{"compound": "Sr3PdAu2", "space_group": "Cmmm", "method": "DFT-r2SCAN", "colour CIELAB (L*)": 76, "colour CIELAB (a*)": 1, "colour CIELAB (b*)": 7, "colour CIELAB (C*)": 7}
{"compound": "La2InAl5", "space_group": "Amm2", "method": "DFT-r2SCAN", "colour CIELAB (L*)": 84, "colour CIELAB (a*)": 0.00, "colour CIELAB (b*)": 3, "colour CIELAB (C*)": 3}
{"compound": "ScHfZr₂As₄", "space_group": "P2/m", "method": "DFT-r2SCAN", "colour CIELAB (L*)": 67, "colour CIELAB (a*)": 0.00, "colour CIELAB (b*)": -2, "colour CIELAB (C*)": 2}
{"compound": "PdPt₉Sn₂", "space_group": "P4/mmm", "method": "DFT-r2SCAN", "colour CIELAB (L*)": 83, "colour CIELAB (a*)": -1, "colour CIELAB (b*)": 5, "colour CIELAB (C*)": 5}
{"compound": "Ba₃Au₄Zn₂", "space_group": "C2/m", "method": "DFT-r2SCAN", "colour CIELAB (L*)": 77, "colour CIELAB (a*)": 1, "colour CIELAB (b*)": 5, "colour CIELAB (C*)": 5}
{"compound": "Y₂AsSe", "space_group": "R3̄m", "method": "DFT-r2SCAN", "colour CIELAB (L*)": 49, "colour CIELAB (a*)": -9, "colour CIELAB (b*)": -15, "colour CIELAB (C*)": 17}
{"compound": "MgPd12Ga3", "space_group": "P4/mmm", "method": "DFT-r2SCAN", "colour CIELAB (L*)": 84, "colour CIELAB (a*)": -3, "colour CIELAB (b*)": 1, "colour CIELAB (C*)": 3}
{"compound": "Pd₄Zn", "space_group": "Fdd2", "method": "DFT-r2SCAN", "colour CIELAB (L*)": 83, "colour CIELAB (a*)": 0.00, "colour CIELAB (b*)": 3, "colour CIELAB (C*)": 3}
{"compound": "Ca₂MgAu₃Ga₄", "space_group": "P4̄m2", "method": "DFT-r2SCAN", "colour CIELAB (L*)": 84, "colour CIELAB (a*)": -2, "colour CIELAB (b*)": 15, "colour CIELAB (C*)": 15}
{"compound": "Ba3AuP", "space_group": "P21/m", "method": "r²SCAN+rVV10", "colour CIELAB (L*)": 61, "colour CIELAB (a*)": -4, "colour CIELAB (b*)": -5, "colour CIELAB (C*)": 7}
{"compound": "Ta4Mo", "space_group": "I4/m", "method": "DFT-r2SCAN", "colour CIELAB (L*)": 76, "colour CIELAB (a*)": 1, "colour CIELAB (b*)": 2, "colour CIELAB (C*)": 2}
{"compound": "Zr₃Al₃C", "space_group": "Fd3̄m", "method": "DFT-r2SCAN", "colour CIELAB (L*)": 74, "colour CIELAB (a*)": 0.00, "colour CIELAB (b*)": -2, "colour CIELAB (C*)": 2}
{"compound": "TiTa₅Nb₄", "space_group": "C2/m", "method": "DFT-r2SCAN", "colour CIELAB (L*)": 73, "colour CIELAB (a*)": 6, "colour CIELAB (b*)": -3, "colour CIELAB (C*)": 7}
{"compound": "Pd₂GaAl₄", "space_group": "R3̄m", "method": "DFT-r2SCAN", "colour CIELAB (L*)": 81, "colour CIELAB (a*)": 11, "colour CIELAB (b*)": 4, "colour CIELAB (C*)": 11}
{"compound": "YSc3Al8", "space_group": "R3m", "method": "DFT-r2SCAN", "colour CIELAB (L*)": 84, "colour CIELAB (a*)": -2, "colour CIELAB (b*)": 8, "colour CIELAB (C*)": 8}
{"compound": "Ti₂Al₃", "space_group": "P4/m", "method": "DFT-r2SCAN", "colour CIELAB (L*)": 77, "colour CIELAB (a*)": 0.00, "colour CIELAB (b*)": 1, "colour CIELAB (C*)": 1}
{"compound": "Y₈Si₃Te₄Se", "space_group": "R3̄m", "method": "r²SCAN+rVV10", "colour CIELAB (L*)": 65, "colour CIELAB (a*)": 2, "colour CIELAB (b*)": 3, "colour CIELAB (C*)": 4}
{"compound": "ScIrPtZn", "space_group": "F4̄3m", "method": "DFT-r2SCAN", "colour CIELAB (L*)": 79, "colour CIELAB (a*)": 3, "colour CIELAB (b*)": 9, "colour CIELAB (C*)": 10}
{"compound": "Ta₅Mo₄Au", "space_group": "P4/mmm", "method": "DFT-r2SCAN", "colour CIELAB (L*)": 79, "colour CIELAB (a*)": 2, "colour CIELAB (b*)": 5, "colour CIELAB (C*)": 5}
{"compound": "MgCu4P3", "space_group": "P4/mmm", "method": "DFT-r2SCAN", "colour CIELAB (L*)": 68, "colour CIELAB (a*)": -2, "colour CIELAB (b*)": -4, "colour CIELAB (C*)": 5}
{"compound": "Rh₅Pt₄", "space_group": "I4/mmm", "method": "DFT-r2SCAN", "colour CIELAB (L*)": 91, "colour CIELAB (a*)": -1, "colour CIELAB (b*)": 3, "colour CIELAB (C*)": 3}
{"compound": "Ca₂PtGe", "space_group": "Amm2", "method": "DFT-r2SCAN", "colour CIELAB (L*)": 75, "colour CIELAB (a*)": -3, "colour CIELAB (b*)": 14, "colour CIELAB (C*)": 14}
{"compound": "Sr₂PtAu", "space_group": "P2₁/m", "method": "DFT-r2SCAN", "colour CIELAB (L*)": 71, "colour CIELAB (a*)": 0.00, "colour CIELAB (b*)": 4, "colour CIELAB (C*)": 4}
{"compound": "Zr2NiZn16", "space_group": "R3m", "method": "DFT-r2SCAN", "colour CIELAB (L*)": 76, "colour CIELAB (a*)": 3, "colour CIELAB (b*)": 0.00, "colour CIELAB (C*)": 3}